Computed values

| compound | space group | functional | result |
|---|---|---|---|
| CdZnS2 | P-4m2, no. 115 | HSE06 | volume of the unit cell 180.7 Å³; number of formula units Z 2; volume per atom 22.59 Å³ |
| Sr4Cd5La | P4/mmm, no. 123 | MACE-MPA-0 (machine-learned potential) | volume of the unit cell 330.9 Å³; number of formula units Z 1 |